Within r²SCAN, FGaO$_3$Ti [No. 84] is found to have a volume of the conventional unit cell (Z = 8) of 499.7 Å³.